DFT results

1. tetragonal AsOCl (P4/nmm, No. 129): r2SCAN+D4 cell volume 94.68 Å³, number of atoms in the cell 6
2. monoclinic BaSnS$_3$ (C2/m, No. 12): DFT-HSE06 cell volume 523.7 Å³, number of atoms in the cell 20